DFT results

We ran r²SCAN on Yb2MnH6 (Fm-3m) and found that its magnetization is 0.14 T and its spin polarization ratio at the Fermi level is -100 %. When Ba6Ni25S27 (Pm-3m) is calculated with r²SCAN, the magnetization is 0.010 T and the spin polarization ratio at the Fermi level is -1 %. We ran r2SCAN+rVV10 on C15H11CuN11 (P-1) and found that its magnetization is 0.030 T. We ran r2SCAN+U on FeU3(PO4)6 (R3) and found that its magnetization is 0.17 T. We ran r2SCAN+U on LiTiV2O6 (P1) and found that its magnetization is 0.35 T. When Tl3Cu2PdBr8 (P-3m1) is calculated with r2SCAN+rVV10, the magnetization is 0.016 T and the spin polarization ratio at the Fermi level is -18 %. We ran r²SCAN on Sc8GeAs5 (I-4) and found that its magnetization is 0.20 T and its spin polarization ratio at the Fermi level is 45 %. When KPbNpCl6 (P-31c) is calculated with r2SCAN+U, the magnetization is 0.15 T. We ran r²SCAN on Bi2PuO4Te (P4/mmm) and found that its magnetization is 0.34 T and its spin polarization ratio at the Fermi level is 75 %. We ran r²SCAN on LaY3In4 (Pmma) and found that its magnetization is 0.015 T and its spin polarization ratio at the Fermi level is -7 %. We ran r²SCAN on Ti5Sb3 (P63/mcm) and found that its magnetization is 0.13 T and its spin polarization ratio at the Fermi level is 28 %. We ran r²SCAN on BiCu3O6 (Cmmm) and found that its magnetization is 0.42 T and its spin polarization ratio at the Fermi level is -96 %. We ran r²SCAN on Ni6Pt2Sb (P-1) and found that its magnetization is 0.35 T and its spin polarization ratio at the Fermi level is -56 %. When MnRh5Al4 (P4/mmm) is calculated with r²SCAN, the magnetization is 0.41 T and the spin polarization ratio at the Fermi level is 10 %. When NaCu3VS4 (P-43m) is calculated with r²SCAN, the magnetization is 0.067 T and the spin polarization ratio at the Fermi level is 100 %. We ran r²SCAN on Y2Sc3Rh2 (C2/m) and found that its magnetization is 0.064 T and its spin polarization ratio at the Fermi level is 25 %.